{"formula": "delta-TaN", "sg": "Fm-3m", "xc": "r2SCAN", "unit cell volume [Å³]": 84.96, "number of atoms in the cell": 8}
{"formula": "Au₄PbGe", "sg": "I4̄m2", "xc": "PBEsol", "unit cell volume [Å³]": 240.0, "number of formula units Z": 2}
{"formula": "Hf3GaGe3SiTe", "sg": "I-4m2", "xc": "r²SCAN+rVV10", "unit cell volume [Å³]": 679.0, "number of atoms in the cell": 36}
{"formula": "Ca₂AgZn₃Al₄", "sg": "P4̄m2", "xc": "r2SCAN", "unit cell volume [Å³]": 195.3, "number of formula units Z": 1}
{"formula": "Nb₂MnFe", "sg": "P4/mmm", "xc": "PBE", "unit cell volume (4 atoms) [Å³]": 57.59}
{"formula": "Cu₃GaS₄", "sg": "I4̄2m", "xc": "r2SCAN", "unit cell volume [Å³]": 287.0, "number of atoms in the cell": 16, "volume per atom [Å³]": 17.94}
{"formula": "IrCu", "sg": "Pmmn", "xc": "PET-OMAD-S (machine-learned potential)", "unit cell volume [Å³]": 51.87, "number of formula units Z": 2}
{"formula": "HfVSnS₆", "sg": "R3", "xc": "vdW-DF2", "unit cell volume (hexagonal axes) [Å³]": 647.4, "number of formula units Z": 3}
{"formula": "SeS₃", "sg": "Im3̄m", "xc": "PET-OMat-S (machine-learned potential)", "unit cell volume (Z = 2) [Å³]": 149.4}
{"formula": "CrS2", "sg": "Fmm2", "xc": "rev-vdW-DF2", "unit cell volume (Z = 4) [Å³]": 194.5}
{"formula": "AlGa₃N₂As₂", "sg": "R3m", "xc": "MACE-MPA-0 (machine-learned potential)", "unit cell volume (hexagonal axes) [Å³]": 408.4, "number of formula units Z": 3, "volume per atom [Å³]": 17.02}
{"formula": "AlPS₄", "sg": "C2/m", "xc": "PET-OMat-S+D3(BJ) (machine-learned potential)", "unit cell volume [Å³]": 476.2, "number of atoms in the cell": 24, "volume per atom [Å³]": 19.84}